Simulation summary

crystal & symmetry & case & functional & result \\
\hline
K2Se2O7 & C2/c & start: r²SCAN & derived from DFT (r2SCAN) & energy gap E_g of the r²SCAN calculation used as input to G₀W₀ 4.16 eV \\
FrCe2Br8 & P-1 & - & HSE06 & computed VBM–CBM gap 0.2 eV \\
BaSrMgMoO6 & F-43m & - & PBEsol & VRH shear modulus G 83.02 GPa; polycrystalline Young's modulus (Hill) 207.2 GPa; C11 238.9 GPa; C12 85.97 GPa; C44 87.70 GPa \\
ordered YGe0.75Si0.25 & Pmm2 & - & r²SCAN & volume-normalized absorption cross section of a small nanosphere in water (400–700 nm) 12 μm²/μm³; volume-normalized absorption cross section of a small nanosphere in water (700–1350 nm) 7.6 μm²/μm³ \\